orthorhombic PtCoGeSi (Pmc2_1, No. 26); SevenNet-l3i5 (machine-learned potential); unit cell volume 114.8 Å³; number of formula units Z 2
chalcopyrite CuInSe2 (I-42d); N12; unit cell volume 389.2 Å³; number of atoms in the cell 16
rhombohedral Na2Nd2TbTe2Se3 (R3m, No. 160); r²SCAN; unit cell volume (hexagonal axes, Z = 3) 864.0 Å³; volume per atom 28.80 Å³
cubic Hf-Mn-Co-Rh compound HfMnCoRh (F-43m, No. 216); r²SCAN; unit cell volume 237.6 Å³; number of atoms in the cell 16
triclinic Rb4SiO4 (rubidium orthosilicate) (P-1, No. 2); r²SCAN; unit cell volume 361.8 Å³; number of formula units Z 2
rhombohedral Pb2MgTeO6 (R3, No. 146); r²SCAN; unit cell volume (hexagonal axes, 30 atoms) 384.9 Å³
monoclinic Cs2PdIClBr2 (Pm, No. 6); PET-OMat-S (machine-learned potential); unit cell volume 316.2 Å³; number of formula units Z 1
tetragonal HfTi3O8 (hafnium titanium oxide) (I-42m, No. 121); GGA-PBEsol; unit cell volume 241.7 Å³; number of formula units Z 2; volume per atom 10.07 Å³
monoclinic Pd2Pt2Ge (palladium platinum germanide) (Pm, No. 6); HSE; unit cell volume (Z = 1) 79.25 Å³
Mg2IrO4 (Imma); r²SCAN; unit cell volume 308.6 Å³; number of atoms in the cell 28; volume per atom 11.02 Å³
tetragonal Sc2AsSb (P4/mmm, No. 123); HSE; unit cell volume 91.66 Å³; number of formula units Z 1
orthorhombic Sr4PS2Cl (Cmmm, No. 65); r²SCAN; unit cell volume (16 atoms) 459.4 Å³